| Crystal | Symmetry | Case | Theory | Remark | Theoretical energy band gap [eV] |
|---|---|---|---|---|---|
| RbNaZrS3 | #15 | - | HSE06 | - | 2.89 |
| LiSbS2 | #15 | - | GW (G0W0 from r2SCAN) | - | 1.20 |
| Ce2ThS5 | Pnma | - | HSE06 | - | 2.19 |
| Sc3MgFe8 | R3m | - | r2SCAN | - | 0.00 |
| Mg2CdHgTe4 | P3m1 | +2% biaxial strain in the (0001) plane | r2SCAN | - | 0.87 |
| CsEu2F8 | #65 | - | HSE06 | - | 0.00 |
| Li2Ba3Zr(PO4)4 | #2 | - | r2SCAN | - | 4.31 |
| green phase BaHo2CuO5 | - | - | HSE06 | 4f levels left out | 3.77 |
| InAu2Sb | Pm | +1.5% uniaxial strain along [010] | vdW-DF3-opt1 | - | 0.00 |
| Ni2RhSn | C2/m | - | r2SCAN | - | 0.00 |
| TiNbS4 | #12 | - | rev-vdW-DF2 | - | 0.00 |
| Ta3Nb4 | #139 | - | HISS+SOC | - | 0.00 |
| K2HfH2F4 | Amm2 | - | HSE06 | - | 4.89 |
| K3NaHg2F9 | P-3m1 | - | HSE06 | - | 0.00 |
| Ag2YGaGeO6 | C2 | - | HSE06 | - | 2.68 |
| GdNiB5O10 | P21/c | - | HSE06 | - | 5.23 |